Simulation summary

Within r2SCAN, PdPtAgSb [F-43m, no. 216] is found to have a Pd 4d orbital occupancy per atom of 9.5, a centre of gravity of the occupied Pd 4d states with respect to the Fermi energy of -2.90 eV, a Pt 5d orbital occupancy per atom of 9.2, a centre of gravity of the occupied Pt 5d states with respect to the Fermi energy of -3.15 eV, an Ag 4d orbital occupancy per atom of 9.8 and a centre of gravity of the occupied Ag 4d states with respect to the Fermi energy of -4.76 eV.

C<sub>18</sub>H<sub>12</sub>O<sub>6</sub>Si [P-1, no. 2] was studied in r2SCAN+rVV10, where its O 2p orbital occupancy per atom equals 4.5 and its occupied O 2p band centre relative to the VBM equals -3.43 eV.

PtAu5 [C2/m] was studied in r2SCAN, where its Pt 5d orbital occupancy per atom equals 9.2, its centre of gravity of the occupied Pt 5d states with respect to the Fermi energy equals -2.44 eV, its Au 5d orbital occupancy per atom equals 9.7 and its centre of gravity of the occupied Au 5d states with respect to the Fermi energy equals -4.24 eV.

Zr<sub>2</sub>Au<sub>6</sub>In [C2/m, no. 12] was studied in r2SCAN, where its In 5p orbital occupancy per atom equals 2.6 and its centre of gravity of the occupied In 5p states with respect to the Fermi energy equals -4.17 eV.

Sr<sub>2</sub>RhPaO<sub>6</sub> [Fm-3m, no. 225] was studied in r2SCAN, where its Rh 4d orbital occupancy per atom equals 7.2, its occupied Rh 4d band centre relative to the VBM equals -2.44 eV, its Pa 6d orbital occupancy per atom equals 1.9, its occupied Pa 6d band centre relative to the VBM equals -4.78 eV, its Pa 5f orbital occupancy per atom equals 1.7 and its occupied Pa 5f band centre relative to the VBM equals -3.44 eV.

Within r2SCAN, Hf4RhPd3 [Pm] is found to have a Hf 5d orbital occupancy per atom of 2.9, a centre of gravity of the occupied Hf 5d states with respect to the Fermi energy of -2.61 eV, a Rh 4d orbital occupancy per atom of 8.3, a centre of gravity of the occupied Rh 4d states with respect to the Fermi energy of -3.17 eV, a Pd 4d orbital occupancy per atom of 9.1 and a centre of gravity of the occupied Pd 4d states with respect to the Fermi energy of -4.17 eV.

Y<sub>3</sub>Ru<sub>2</sub>Hg [P4/mmm, no. 123] was studied in r2SCAN, where its Y 4d orbital occupancy per atom equals 2.1, its centre of gravity of the occupied Y 4d states with respect to the Fermi energy equals -1.87 eV, its Ru 4d orbital occupancy per atom equals 7.5, its centre of gravity of the occupied Ru 4d states with respect to the Fermi energy equals -1.64 eV, its Hg 5d orbital occupancy per atom equals 9.9 and its centre of gravity of the occupied Hg 5d states with respect to the Fermi energy equals -7.85 eV.

MoO(AsF<sub>6</sub>)F<sub>3</sub> [P2<sub>1</sub>/c, no. 14] was studied in r2SCAN+rVV10, where its Mo 4d orbital occupancy per atom equals 3.1, its occupied Mo 4d band centre relative to the VBM equals -3.81 eV, its As 4s orbital occupancy per atom equals 0.6, its occupied As 4s band centre relative to the VBM equals -8.68 eV, its As 4p orbital occupancy per atom equals 0.9 and its occupied As 4p band centre relative to the VBM equals -4.84 eV.